First-principles data

| Crystal | Space group | System | Functional | Remark | Result |
|---|---|---|---|---|---|
| AgGa5Te8 | C2 | holes | r2SCAN+SOC | The undoped crystal's own electrons and holes change the coefficient by 10 μV/K or more up to 10¹⁸ per cm³ at 300 K, up to 10¹⁹ at 600 K and up to 10²⁰ at 900 K, and the second set's often at heavier doping and lower temperature too. Those values, of which some even have their sign reversed, hang on the gap, and on giving electrons and holes the same relaxation time. r2SCAN usually makes a gap too narrow. HSE06 gives these bands a gap of 0.56 eV | thermoelectric power at 900 K and a carrier density of 1e+18 cm⁻³ -108 uV/K; thermoelectric power at 900 K and a carrier density of 1e+20 cm⁻³ 228 uV/K; thermoelectric power at 900 K and a carrier density of 1e+21 cm⁻³ 81 uV/K |
| O6 Ru1 Sc1 Ti1 | P-31c | - | r2SCAN | - | Weiss temperature -147 K |
| Ti3WC2As2 | P3m1 | - | r2SCAN | doubtful | ρ(300 K) 40.0 μΩ cm |
| Au3 Hf3 Ni2 | P-62m | - | r2SCAN | - | calculated band gap with SOC 0.00 eV |
| thortveitite-type Sc2Ge2O7 | C2/m | +0.75% biaxial strain in the (100) plane | rigid-ion Morse (force field) | - | E<sub>strain</sub> 1.153 meV per atom; mean in-plane normal stress in the tension-positive convention 1.936 GPa |
| HfTe4 | P21/m | - | r2SCAN+rVV10 | - | average volume per atom 32.0 Å³/atom |
| Ga6 Mg1 Sn1 | P4/mmm | - | r2SCAN | - | CIELAB lightness L* 96; CIELAB red-green coordinate a* 0.00; b* coordinate in CIELAB colour space 0.00; C*<sub>ab</sub> 0.00 |
| B1 O3 Sb1 | Cc | - | r2SCAN+rVV10 and r2SCAN | signs depend on the cell's orientation | e<sub>31</sub> component of the piezoelectric stress tensor -0.18 C/m²; e<sub>32</sub> component of the piezoelectric stress tensor -0.36 C/m²; e<sub>33</sub> component of the piezoelectric stress tensor -1.02 C/m²; e<sub>35</sub> component of the piezoelectric stress tensor 0.10 C/m² |
| Bi1 Mo4 N12 Y3 | C2 | - | PBEsol | - | absorption edge at α = 10 μm⁻¹ 1.853 eV; spectral reflectance at 589 nm 35.48 %; refractive index at a wavelength of 589 nm 3.751; 589 nm extinction coefficient 0.827; refractive index at a wavelength of 193 nm 2.063; 193 nm extinction coefficient 1.987 |
| Y3Ni4Sn2Si2 | Immm | - | r2SCAN | - | G 56.9 GPa; modulus of elasticity in tension 146 GPa; Poisson coefficient 0.28; D<sub>calc</sub> 6.72 g/cm3; hydrostatic bulk modulus 112 GPa; elastic anisotropy (universal index) 0.25 |
| As2 Co1 | P2<sub>1</sub>/c | - | r2SCAN shifted to the HSE06 gap | - | refractive index at 589 nm in a direction 53° from the a axis 4.71; refractive index along the b axis at 589 nm 5.14; principal index of refraction at λ = 589 nm with vibration direction 27° from c 5.32 |
| Ag1 Pr1 Sb2 | P4/nmm | - | r2SCAN+rVV10 | - | G 35.4 GPa; modulus of elasticity in tension 91.1 GPa; Poisson coefficient 0.29; D<sub>calc</sub> 7.94 g/cm3; hydrostatic bulk modulus 69.9 GPa; elastic anisotropy (universal index) 0.34 |